Simulation summary

LaIr2GaSi (space group I4mm) by PET-OMat-S (machine-learned potential) => volume 18.5 Å³/atom
CoRhZnAl (space group F-43m) by DFT-r2SCAN => volume 12.6 Å³/atom
Sr₄As₂ClBr (space group P-1), under 6 GPa pressure by DFT-PBEsol => volume 26.9 Å³/atom
Sr₂TiTaO₆ (space group P2₁/c) by r2SCAN+U => volume 12.7 Å³/atom